| crystal | symmetry | method | result |
|---|---|---|---|
| Na<sub>2</sub>PdZnO<sub>4</sub> | P2/m, #10 | HSEsol | volume of the conventional unit cell 84.46 Å³; number of atoms in the cell 8 |
| Mg<sub>4</sub>SSe<sub>2</sub>Te | P-4m2, #115 | r2SCAN | volume of the unit cell 216.0 Å³; number of formula units Z 1 |
| Si<sub>3</sub>Ge<sub>2</sub>Sn | I-4m2, #119 | OFR2 | unit cell volume 273.5 Å³; number of atoms in the cell 12 |
| VMoCu<sub>2</sub>Al<sub>2</sub> | P4mm, #99 | PBEsol | unit cell volume (Z = 1) 80.95 Å³ |
| Si<sub>4</sub>Ge<sub>3</sub>Sn | P3m1, #156 | optB88-vdW | unit cell volume 188.2 Å³; number of formula units Z 1 |
| Ti<sub>3</sub>ZnO | P6<sub>3</sub>/mmc, #194 | HSE06 | cell volume 135.5 Å³; number of atoms in the cell 10; volume per atom 13.55 Å³ |
| Ba<sub>2</sub>NH | P-3m1, #164 | r2SCAN-L | volume of the conventional unit cell (Z = 1) 91.22 Å³ |
| Cu2Zn2Ga3P5 | I-4m2 | r2SCAN | unit-cell volume (Z = 2) 425.5 Å³ |
| Mn<sub>2</sub>Ga<sub>2</sub>Se<sub>5</sub> | P-3m1, #164 | r2SCAN+rVV10 | unit cell volume (9 atoms) 205.8 Å³; volume per atom 22.87 Å³ |
| UTc<sub>2</sub>Ga | Fm-3m, #225 | PBE | volume of the conventional unit cell (16 atoms) 269.9 Å³ |
| BaLaZn<sub>2</sub>Si<sub>2</sub> | C2/m, #12 | SOGGA | unit cell volume 281.6 Å³; number of atoms in the cell 12; volume per atom 23.46 Å³ |
| WSTe | P-3m1 | PBE+D3(BJ) | volume of the conventional unit cell (6 atoms) 124.0 Å³ |